When Na2O2 (space group P-62m) is calculated with r2SCAN+rVV10, the unit cell volume (Z = 3) is 143.5 Å³. We ran LDA on YSc3O6 (space group R-3) and found that its unit cell volume (hexagonal axes, 30 atoms) is 376.0 Å³. When Fe9O10 (space group P-1) is calculated with r2SCAN+U+rVV10, the unit cell volume is 196.5 Å³, the number of atoms in the cell is 19 and the volume per atom is 10.34 Å³. When MgTlSb (space group #189) is calculated with r²SCAN, the unit cell volume is 255.9 Å³ and the number of atoms in the cell is 9.